Calculated properties

Formula, Space group, Method, Remark, Result
Sn3Ge12C, P3m1, BLYP, -, conventional cell volume (16 atoms) 430.9 Å³; volume per atom 26.93 Å³
SnGe5N8, I-4, PET-MAD-S 1.6 (machine-learned potential), -, conventional cell volume 332.6 Å³; number of formula units Z 2
Rb2Ca2AsSb, P4mm, DFT-PBEsol, -, conventional cell volume 221.0 Å³; number of formula units Z 1
tetragonal O5 S2 Sm2 Ti2, "I4/mmm, no. 139", vdW-DF2, -, conventional cell volume (Z = 2) 360.8 Å³; volume per atom 16.40 Å³
monoclinic Ge1 Si1 Ti2, "P2/m, no. 10", DFT-PBEsol, -, conventional cell volume 59.31 Å³; number of atoms in the cell 4; volume per atom 14.83 Å³
orthorhombic Se2 Te1 Y2, "Immm, no. 71", r²SCAN+SOC, -, conventional cell volume (Z = 2) 322.4 Å³; volume per atom 32.24 Å³
orthorhombic Hf2 Si6 Ta1, "C222, no. 21", DFT-PBEsol, -, conventional cell volume 273.8 Å³; number of atoms in the cell 18; volume per atom 15.21 Å³
orthorhombic Al1 N1 Zr3, "Cmcm, no. 63", rev-vdW-DF2, -, conventional cell volume 346.8 Å³; number of formula units Z 4; volume per atom 17.34 Å³
brownmillerite-type Sr2MnAlO5, -, hybrid DFT (HSE06), -, conventional cell volume 468.4 Å³; number of formula units Z 4
BiCl3, Pmmn, rev-vdW-DF2, -, conventional cell volume (Z = 2) 226.0 Å³; volume per atom 28.25 Å³
Mn2SnTe4, Cmmm, DFT-PBEsol, not the ground state, conventional cell volume (Z = 2) 359.3 Å³; volume per atom 25.66 Å³
monoclinic Si3 Sn1, "C2/m, no. 12", PET-MAD-S 1.6 (machine-learned potential), -, conventional cell volume (16 atoms) 373.6 Å³